Calculated properties

According to HSE06, Zn2SnSiP4 (space group I-4) has a volume of the unit cell of 334.1 Å³ and a number of atoms in the cell of 16.
At the PBEsol level, Ti3Ge2Si (space group P63/mmc) shows a volume of the unit cell (Z = 2) of 204.1 Å³ and a volume per atom of 17.01 Å³.
At the r2SCAN level, Ca3MoN4 (space group Pmn2_1) shows a volume of the unit cell of 261.4 Å³ and a number of atoms in the cell of 16.
According to r²SCAN+rVV10, LaTaON2 (lanthanum tantalum oxynitride) (space group Fmmm) has a volume of the unit cell (Z = 8) of 521.6 Å³ and a volume per atom of 13.04 Å³.
At the r2SCAN level, Tl2Zn3S4 (space group Ibam) shows a volume of the unit cell (Z = 4) of 826.9 Å³ and a volume per atom of 22.97 Å³.
According to r2SCAN, wurtzite-stannite CZTS has a volume of the unit cell (16 atoms) of 317.3 Å³ and a volume per atom of 19.83 Å³.
At the r2SCAN level, V2W (space group Fd-3m) shows a volume of the unit cell (Z = 8) of 337.2 Å³.
According to r²SCAN+rVV10, Y3In3UTe8 (space group R-3m) has a volume of the unit cell (hexagonal axes, 45 atoms) of 1577 Å³.
At the PET-OMAD-S (machine-learned potential) level, Na3YO3 (space group Pm-3m) shows a volume of the unit cell of 99.71 Å³ and a number of atoms in the cell of 7.
At the BLYP level, ZnCdO4 (space group P21/c) shows a volume of the unit cell of 143.8 Å³ and a number of formula units Z of 2.
At the PBEsol level, SrPtTeO6 (space group P312) shows a volume of the unit cell of 127.3 Å³ and a number of formula units Z of 1.
At the r2SCAN level, Mg4S2SeTe (space group Cm) shows a volume of the unit cell of 328.7 Å³ and a number of atoms in the cell of 16.
At the HSE06 level, Mg4CuAl (space group I422) shows a volume of the unit cell (12 atoms) of 236.4 Å³ and a volume per atom of 19.70 Å³.
According to PBEsol, Fe2CoPd3 (space group P2/m) has a volume of the unit cell of 78.18 Å³, a number of atoms in the cell of 6 and a volume per atom of 13.03 Å³.
According to r2SCAN, Ca3Fe2Re2O12 (space group P1) has a volume of the unit cell of 222.3 Å³ and a number of atoms in the cell of 19.
According to r2SCAN, Y2Ti2GeSi (space group P4mm) has a volume of the unit cell (6 atoms) of 124.8 Å³.
According to MACE-MPA-0 (machine-learned potential), Y2Sc3N5 (space group C2/m) has a volume of the unit cell of 258.2 Å³, a number of atoms in the cell of 20 and a volume per atom of 12.91 Å³.
At the r²SCAN+rVV10 level, HfInB (space group P-3m1) shows a volume of the unit cell of 96.90 Å³ and a number of atoms in the cell of 6.
At the r2SCAN level, In4GeP2S (space group I-42m) shows a volume of the unit cell (16 atoms) of 428.0 Å³ and a volume per atom of 26.75 Å³.
According to r2SCAN, PaNiAg4 (space group Pmmn) has a volume of the unit cell of 430.6 Å³ and a number of atoms in the cell of 24.
At the rVV10 level, Na3Li(SO4)2·6H2O (space group R3c) shows a volume of the unit cell (hexagonal axes) of 1837 Å³ and a number of formula units Z of 6.
According to PBE, LiB (lithium monoboride) (space group P6_3/mmc) has a volume of the unit cell of 43.44 Å³, a number of formula units Z of 2 and a volume per atom of 10.86 Å³.
According to r2SCAN, Nb3Mo5 (space group Im-3m) has a volume of the unit cell of 262.2 Å³ and a number of atoms in the cell of 16.
According to SevenNet-0+D3(BJ) (machine-learned potential), Ta2O5 (tantalum pentoxide) (space group Cmmm) has a volume of the unit cell of 196.1 Å³ and a number of formula units Z of 2.